Formula  Space group  System  Method  Result
La8I7  P-6m2, #187  spin polarisation off  r2SCAN  ρ 6.29 g/cc; cohesive energy E_c 3.78 eV/atom; Fermi-level density of states 0.70 per eV per atom
terbium disulfide (TbS2)  P2_1/c, #14  -  r2SCAN  ρ 6.08 g/cc; signed distance to the hull of all other phases (positive above) -5 meV/atom
Cu3CaK2Sb3  P6_3/mcm, #193  -  r2SCAN  ρ 4.61 g/cc; signed distance to the hull of all other phases (positive above) 110 meV/atom; cohesive energy E_c 2.98 eV/atom; Fermi-level density of states 0.34 per eV per atom
Ga2Os3Ni3Gd4  C2/m, #12  -  r2SCAN  ρ 12.26 g/cc; signed distance to the hull of all other phases (positive above) 70 meV/atom; cohesive energy E_c 5.39 eV/atom; Fermi-level density of states 0.59 per eV per atom
BaMo2Ge2  I4/mmm  -  r2SCAN  ρ 7.09 g/cc; signed distance to the hull of all other phases (positive above) 222 meV/atom; cohesive energy E_c 4.39 eV/atom; Fermi-level density of states 0.57 per eV per atom
BiTlCs2Br6  Fm-3m, #225  -  r²SCAN+rVV10  ρ 4.67 g/cc; signed distance to the hull of all other phases (positive above) 41 meV/atom; cohesive energy E_c 2.89 eV/atom
CaFeO3  R-3c  -  r2SCAN  ρ 4.54 g/cc; signed distance to the hull of all other phases (positive above) 7 meV/atom; cohesive energy E_c 5.32 eV/atom; Fermi-level density of states 0.18 per eV per atom
TcCoCl6  P2/m, #10  -  r²SCAN+U+rVV10  ρ 3.31 g/cc; signed distance to the hull of all other phases (positive above) 27 meV/atom
BeCaSi  P6_3/mmc, #194  -  r²SCAN+rVV10  ρ 2.26 g/cc; signed distance to the hull of all other phases (positive above) 28 meV/atom; cohesive energy E_c 4.05 eV/atom; Fermi-level density of states 0.21 per eV per atom
BaCuScS3  Cmcm  -  r2SCAN  ρ 4.43 g/cc; signed distance to the hull of all other phases (positive above) -75 meV/atom; cohesive energy E_c 5.02 eV/atom
Li2InSb  Fm-3m  -  HSE06  ρ 4.92 g/cc
Mo2KSe4  Pmm2, #25  -  r2SCAN  ρ 5.32 g/cc; signed distance to the hull of all other phases (positive above) 67 meV/atom; cohesive energy E_c 3.97 eV/atom
Cs2FeAuF6  P4/mmm  -  r²SCAN+U  ρ 5.65 g/cc; signed distance to the hull of all other phases (positive above) 98 meV/atom
thiospinel Ti2MgS4  -  -  r2SCAN  ρ 2.97 g/cc; signed distance to the hull of all other phases (positive above) 65 meV/atom; cohesive energy E_c 4.86 eV/atom; Fermi-level density of states 0.59 per eV per atom
LaGdSc2O6  Pmn21  -  PBE  ρ 6.08 g/cc; signed distance to the hull of all other phases (positive above) 12 meV/atom; cohesive energy E_c 6.99 eV/atom
PbLi6Si2  P-3m1, #164  -  PBEsol  ρ 3.58 g/cc; Fermi-level density of states 0.31 per eV per atom
InAuY  P-62m, #189  spin polarisation off  r2SCAN  ρ 9.74 g/cc; cohesive energy E_c 4.18 eV/atom; Fermi-level density of states 0.34 per eV per atom
IrNiFe2  I4/mmm, #139  -  r2SCAN  ρ 12.22 g/cc; signed distance to the hull of all other phases (positive above) 57 meV/atom; cohesive energy E_c 5.38 eV/atom; Fermi-level density of states 0.60 per eV per atom
AgNaBr2  R-3m, #166  -  PBE  ρ 4.60 g/cc; signed distance to the hull of all other phases (positive above) 28 meV/atom; cohesive energy E_c 2.53 eV/atom
CoFeP  F-43m, #216  -  PBE  ρ 6.31 g/cc; signed distance to the hull of all other phases (positive above) 302 meV/atom; cohesive energy E_c 4.73 eV/atom; Fermi-level density of states 0.62 per eV per atom
dibarium ferrite (Ba2Fe2O5)  Pmna, #53  -  r²SCAN+rVV10  ρ 6.06 g/cc; cohesive energy E_c 5.52 eV/atom
PbIO3F  Pca2_1, #29  -  r²SCAN+rVV10  ρ 7.10 g/cc; signed distance to the hull of all other phases (positive above) 21 meV/atom; cohesive energy E_c 3.46 eV/atom
TlSe-type TlInS2  I4/mcm  -  r²SCAN+rVV10  ρ 6.29 g/cc; signed distance to the hull of all other phases (positive above) 31 meV/atom; cohesive energy E_c 3.47 eV/atom
MnHgCs2Cl6  Fm-3m, #225  -  r²SCAN+rVV10  ρ 4.42 g/cc; signed distance to the hull of all other phases (positive above) 3 meV/atom; cohesive energy E_c 3.13 eV/atom